Formula; Space group; experimental value; Functional; Remark; Result
CsPrSiTe₄; P2₁/m, No. 11; -; r2SCAN+rVV10; 4f levels left out; "energy above hull 0.0 meV/atom; density 5.12 g/cm³; formation energy with spin-orbit coupling -1.030 eV/atom"
C₁₈H₈O₆Re₂; P2₁/c, No. 14; -; r2SCAN+rVV10; -; "energy above hull 321 meV/atom; cohesive energy 5.81 eV/atom; density 2.76 g/cm³; formation energy with spin-orbit coupling -0.202 eV/atom"
La₂HfN₂S₂; I4/mmm, No. 139; -; r2SCAN meta-GGA; -; "energy above hull 12 meV/atom; cohesive energy 6.42 eV/atom; density 6.86 g/cm³; formation energy with spin-orbit coupling -2.180 eV/atom"
Ba₃CeV₂O₉; C2, No. 5; -; r2SCAN+U; -; "energy above hull 70 meV/atom; density 6.28 g/cm³"
Na₂In₂SiS₆; Cc, No. 9; density 3.065 g/cm³ (monoclinic, single crystal, calculated from cell, X-ray); r2SCAN meta-GGA; -; "energy above hull 0.0 meV/atom; cohesive energy 3.70 eV/atom; density 2.96 g/cm³"
C10H14N2O4; P-1; -; r2SCAN+rVV10; -; "energy above hull 196 meV/atom; cohesive energy 4.69 eV/atom; density 1.57 g/cm³"
C₅H₆CoO₄; P2/c, No. 13; -; r2SCAN+rVV10; -; "energy above hull 121 meV/atom; cohesive energy 4.94 eV/atom; density 2.15 g/cm³"
RbCuTiSeS2; P21/m; -; r2SCAN meta-GGA; -; "energy above hull 21 meV/atom; cohesive energy 4.21 eV/atom; density 4.09 g/cm³"